Simulation summary

[PBEsol+DMFT] CdTiGa2 (P4/mmm): Sommerfeld coefficient γ = 3.824 mJ/(mol K²)
[PBEsol+DMFT] HfFeRhAl intermetallic, (110) thin film, about 9 Å thick: Sommerfeld coefficient γ = 11.028 mJ/(mol K²)
[PBEsol+DMFT] TaMoCN (Pmm2): Sommerfeld coefficient γ = 0.960 mJ/(mol K²)
[PBEsol+DMFT] Nb3W5 (Im-3m): Sommerfeld coefficient γ = 8.936 mJ/(mol K²)
[PBEsol+DMFT] Sc2RuIn (P4/mmm): Sommerfeld coefficient γ = 3.204 mJ/(mol K²)
[PBEsol+DMFT] AlMo intermetallic (C2/m): Sommerfeld coefficient γ = 3.386 mJ/(mol K²)
[PBEsol+DMFT] Mn3Cu intermetallic (Pmmn), -2.25% uniaxial strain along [001]: Sommerfeld coefficient γ = 22.976 mJ/(mol K²)
[PBEsol+DMFT] Rh2Al3 intermetallic (P-3m1): Sommerfeld coefficient γ = 7.160 mJ/(mol K²)
[PBEsol+DMFT] hafnium molybdenum carbide Hf2MoC3 (C2/m): Sommerfeld coefficient γ = 3.636 mJ/(mol K²)
[PBEsol+DMFT] lanthanum ruthenium boride LaRu2B2, (010) thin film, about 9 Å thick, with Y for the outermost La: Sommerfeld coefficient γ = 6.255 mJ/(mol K²)
[PBEsol+DMFT] Sc2CuGeO5 (P3m1): Sommerfeld coefficient γ = 10.422 mJ/(mol K²)
[PBEsol+DMFT] Zr2TiZn3 intermetallic, (101) thin film, about 12 Å thick ({310} on the underlying cubic axes), with Mg for the outermost Zn: Sommerfeld coefficient γ = 18.150 mJ/(mol K²)
[PBEsol+DMFT] Heusler Ni2ZnGe: Sommerfeld coefficient γ = 4.744 mJ/(mol K²)
[PBEsol+DMFT] NbIn3 intermetallic (Fmmm): Sommerfeld coefficient γ = 2.676 mJ/(mol K²)
[PBEsol+DMFT] TiAu4 (I4/m): Sommerfeld coefficient γ = 8.215 mJ/(mol K²)
[PBEsol+DMFT] HfZrV2S4Se4 (C2/m): Sommerfeld coefficient γ = 77.30 mJ/(mol K²)
[PBEsol+DMFT] CrCo5 intermetallic (Cmmm): Sommerfeld coefficient γ = 37.704 mJ/(mol K²)
[PBEsol+DMFT] WRu5 (P-62m), (10-10) surface, 4.1 Å film: Sommerfeld coefficient γ = 24.756 mJ/(mol K²)
[PBEsol+DMFT] SrCuNiP2 (F222), I-4m2 order: Sommerfeld coefficient γ = 4.505 mJ/(mol K²)
[PBEsol+DMFT] tantalum zirconium titanium nitride TaZr2TiN4 (Pmm2): Sommerfeld coefficient γ = 8.072 mJ/(mol K²)
[PBEsol+DMFT] Co7Au (Fm-3m), on the lattice of Co7Cu: Sommerfeld coefficient γ = 128.72 mJ/(mol K²)
[PBEsol+DMFT] molybdenum phosphide MoP, (110) thin film, about 8 Å thick: Sommerfeld coefficient γ = 4.448 mJ/(mol K²)
[PBEsol+DMFT] Fe9Se8 (Fm-3m): Sommerfeld coefficient γ = 546.7 mJ/(mol K²)
[PBEsol+DMFT] MoCu2Ni intermetallic (P4/mmm): Sommerfeld coefficient γ = 20.972 mJ/(mol K²)